{"compound": "NiNb2S6", "space_group": "C2/m", "method": "PBEsol+DMFT", "electronic heat capacity coefficient γ [mJ/(mol K²)]": 4.707}